| formula | symmetry | method | magnetization M [μB per atom] |
|---|---|---|---|
| monoclinic K5Ni2O6 | C2/m | r2SCAN | 0.00 |
| cubic RbCuNiF6 | F-43m | r2SCAN | 0.00 |